formula & space group & method & result \\
\hline
Ba2In3Al4Sn & P-4m2 & r2SCAN & Drude plasma frequency 4.52 eV; vF,rms 9.22 ×10⁵ m/s; ρ0λ product 24.1 ×10⁻¹⁶ Ω m²; min. plasma freq. 1.81 eV; ωp,max 5.38 eV; resistivity–mean free path product along the best axis 17.2 ×10⁻¹⁶ Ω m² \\
Mo2P3 & C2/m & r2SCAN & Drude plasma frequency 2.76 eV; vF,rms 3.92 ×10⁵ m/s; ρ0λ product 28.1 ×10⁻¹⁶ Ω m²; min. plasma freq. 1.71 eV; ωp,max 3.94 eV; resistivity–mean free path product along the best axis 16.5 ×10⁻¹⁶ Ω m² \\
Ca2RhPdP2 & Pmc21 & r2SCAN & Drude plasma frequency 2.60 eV; vF,rms 3.34 ×10⁵ m/s; ρ0λ product 25.6 ×10⁻¹⁶ Ω m²; min. plasma freq. 2.20 eV; ωp,max 3.19 eV; resistivity–mean free path product along the best axis 18.7 ×10⁻¹⁶ Ω m² \\
La2Ag3Sn6 & Cmcm & r2SCAN & Drude plasma frequency 2.59 eV; vF,rms 4.24 ×10⁵ m/s; ρ0λ product 34.0 ×10⁻¹⁶ Ω m²; min. plasma freq. 2.36 eV; ωp,max 2.81 eV; resistivity–mean free path product along the best axis 29.4 ×10⁻¹⁶ Ω m² \\
YMg2Au4Al & R-3m & r2SCAN & Drude plasma frequency 5.68 eV; vF,rms 8.20 ×10⁵ m/s; ρ0λ product 13.0 ×10⁻¹⁶ Ω m²; min. plasma freq. 5.50 eV; ωp,max 5.76 eV; resistivity–mean free path product along the best axis 12.8 ×10⁻¹⁶ Ω m² \\
LaNiPtAl2 & P4/nmm & r2SCAN & Drude plasma frequency 4.01 eV; vF,rms 4.16 ×10⁵ m/s; ρ0λ product 13.8 ×10⁻¹⁶ Ω m²; min. plasma freq. 2.61 eV; ωp,max 4.55 eV; resistivity–mean free path product along the best axis 10.9 ×10⁻¹⁶ Ω m² \\
In2Bi & Fmmm & r²SCAN+rVV10 & Drude plasma frequency 8.11 eV; vF,rms 13.1 ×10⁵ m/s; ρ0λ product 10.3 ×10⁻¹⁶ Ω m²; min. plasma freq. 7.21 eV; ωp,max 8.67 eV; resistivity–mean free path product along the best axis 8.80 ×10⁻¹⁶ Ω m² \\
MgZn2Ga & P4/mmm & r2SCAN & Drude plasma frequency 9.95 eV; vF,rms 14.4 ×10⁵ m/s; ρ0λ product 7.39 ×10⁻¹⁶ Ω m²; min. plasma freq. 9.77 eV; ωp,max 10.29 eV; resistivity–mean free path product along the best axis 6.90 ×10⁻¹⁶ Ω m² \\
ordered SrIn3.5Ga0.5 & P-4m2 & r2SCAN & Drude plasma frequency 3.53 eV; vF,rms 8.44 ×10⁵ m/s; ρ0λ product 36.1 ×10⁻¹⁶ Ω m²; min. plasma freq. 2.24 eV; ωp,max 4.02 eV; resistivity–mean free path product along the best axis 28.4 ×10⁻¹⁶ Ω m² \\
Sr3Pd3Sb & Cmcm & r2SCAN & Drude plasma frequency 2.45 eV; vF,rms 3.11 ×10⁵ m/s; ρ0λ product 28.3 ×10⁻¹⁶ Ω m²; min. plasma freq. 1.73 eV; ωp,max 2.96 eV; resistivity–mean free path product along the best axis 20.8 ×10⁻¹⁶ Ω m² \\
La5RhIn2 & Pbam & r2SCAN & Drude plasma frequency 1.92 eV; vF,rms 2.22 ×10⁵ m/s; ρ0λ product 31.4 ×10⁻¹⁶ Ω m²; min. plasma freq. 1.89 eV; ωp,max 1.94 eV; resistivity–mean free path product along the best axis 30.4 ×10⁻¹⁶ Ω m² \\
TiCuBi & Pmma & r²SCAN+rVV10 & Drude plasma frequency 3.79 eV; vF,rms 4.67 ×10⁵ m/s; ρ0λ product 18.9 ×10⁻¹⁶ Ω m²; min. plasma freq. 1.05 eV; ωp,max 5.91 eV; resistivity–mean free path product along the best axis 8.90 ×10⁻¹⁶ Ω m² \\
Ti2Ta4Al3C3 & C2/c & r2SCAN & Drude plasma frequency 3.86 eV; vF,rms 5.04 ×10⁵ m/s; ρ0λ product 17.9 ×10⁻¹⁶ Ω m²; min. plasma freq. 2.57 eV; ωp,max 4.37 eV; resistivity–mean free path product along the best axis 14.5 ×10⁻¹⁶ Ω m² \\
rocksalt ScAs & - & r2SCAN & Drude plasma frequency 2.62 eV; vF,rms 7.14 ×10⁵ m/s; ρ0λ product 52.2 ×10⁻¹⁶ Ω m² \\
YSc5In4 & P4/mmm & r2SCAN & Drude plasma frequency 2.67 eV; vF,rms 3.29 ×10⁵ m/s; ρ0λ product 27.4 ×10⁻¹⁶ Ω m²; min. plasma freq. 0.26 eV; ωp,max 3.26 eV; resistivity–mean free path product along the best axis 18.3 ×10⁻¹⁶ Ω m² \\
In2Ga & C2/m & r2SCAN & Drude plasma frequency 9.57 eV; vF,rms 14.8 ×10⁵ m/s; ρ0λ product 8.23 ×10⁻¹⁶ Ω m²; min. plasma freq. 9.34 eV; ωp,max 9.96 eV; resistivity–mean free path product along the best axis 7.63 ×10⁻¹⁶ Ω m² \\